When interstitial Y in SrY2O4 [Fd-3m] is calculated with DFT-HSE06 (remark: further charges may be stable), the transition level above valence band (+3/+2) is 4.31 eV, the transition level below conduction band (+3/+2) is 0.97 eV, the transition level above valence band (+2/+1) is 5.15 eV and the transition level below conduction band (+2/+1) is 0.12 eV.
When interstitial Mg in wurtzite MgTe [P63mc] is calculated with DFT-HSE06, the transition level above valence band (+2/+1) is 2.07 eV, the transition level below conduction band (+2/+1) is 1.30 eV, the transition level above valence band (+1/0) is 2.60 eV and the transition level below conduction band (+1/0) is 0.77 eV.
We ran DFT-HSE06 on Al on Ti's site in TiAs2O7 [C2/c] (remark: further charges may be stable) and found that its transition level above valence band (0/-1) is 0.80 eV and its transition level below conduction band (0/-1) is 3.78 eV.
When interstitial O (O_i) in orthorhombic Bi2 O7 Sr2 [#74] is calculated with r2SCAN with HSE06 band edges, the transition level above valence band (+2/+1) is 0.29 eV, the transition level below conduction band (+2/+1) is 1.38 eV, the transition level above valence band (+1/0) is 1.03 eV and the transition level below conduction band (+1/0) is 0.64 eV.
When a Se-on-Sb substitution (SeSb) in tetragonal Al1 Hf2 Pd2 Sb1 [#122] is calculated with DFT-HSE06, the transition level above valence band (+1/0) is 0.67 eV and the transition level below conduction band (+1/0) is 0.01 eV.
When Mg on Sc's site in CsScMo2O8 [P-3m1] is calculated with DD-RSH-CAM (remark: further charges may be stable), the transition level above valence band (0/-1) is 2.65 eV and the transition level below conduction band (0/-1) is 4.97 eV.
When Cl on O's site in La2Zn2O5 [Pnma] (site 8d at 0.04 0.64 0.92) is calculated with DFT-HSE06, the transition level above valence band (+1/-1) is 2.66 eV and the transition level below conduction band (+1/-1) is 0.74 eV.
When a substitutional samarium impurity at the lead site in PbLi8O6 [R-3] is calculated with r2SCAN with HSE06 band edges (remark: further charges may be stable; 4f levels left out), the transition level above valence band (0/-1) is 1.47 eV and the transition level below conduction band (0/-1) is 2.61 eV.
When a Ge–O defect pair (Ge_Y–O_i) in cubic yttrium(III) oxide is calculated with PBE0 (remark: Ge_Y–O_i(-1) is lower with its parts further apart), the transition level above valence band (+1/-1) is 2.47 eV and the transition level above valence band (-1/-3) is 4.36 eV.
We ran DFT-r2SCAN on a Ga–N defect pair (GaIn–NO) in cubic indium sesquioxide and found that its transition level above valence band (+3/+2) is 0.45 eV, its transition level above valence band (+2/+1) is 1.11 eV, its transition level above valence band (+1/0) is 1.00 eV and its transition level above valence band (0/-1) is 1.40 eV.
We ran DD-RSH-CAM on interstitial H in BiInO3 [Pna21] and found that its transition level above valence band (+1/-1) is 3.65 eV and its transition level below conduction band (+1/-1) is 1.15 eV.
We ran DD-RSH-CAM on a N-on-S substitution (NS) in stannite copper zinc silicon sulfide and found that its transition level above valence band (0/-1) is 1.34 eV and its transition level below conduction band (0/-1) is 1.84 eV.
When a Dy-on-Ca substitution (DyCa) in rhombohedral calcium cyanamide [#166] is calculated with r2SCAN with HSE06 band edges (remark: further charges may be stable; 4f levels left out), the transition level above valence band (+1/-1) is 4.00 eV and the transition level below conduction band (+1/-1) is 0.82 eV.
When B on Si's site next to a vacancy of Si in 3C-SiC [F-43m] is calculated with DFT-HSE06 (remark: B_Si–v_Si(+1) can rearrange into a lower defect; B_Si–v_Si(0) can rearrange into a lower defect; B_Si–v_Si can rearrange into a lower defect; at or just beyond a band edge in HSE06), the transition level above valence band (+1/0) is 0.01 eV and the transition level below conduction band (+1/0) is 2.22 eV.
When a Li-on-Ca substitution (LiCa) in titanite-type CaGe2O5 [#15] is calculated with DFT-HSE06 (remark: further charges may be stable), the transition level above valence band (0/-1) is 0.92 eV and the transition level below conduction band (0/-1) is 3.71 eV.
We ran DFT-HSE06 on Al on Zr's site in perovskite CaZrS3 [Pnma] and found that its transition level above valence band (+3/-1) is 0.71 eV and its transition level below conduction band (+3/-1) is 1.31 eV.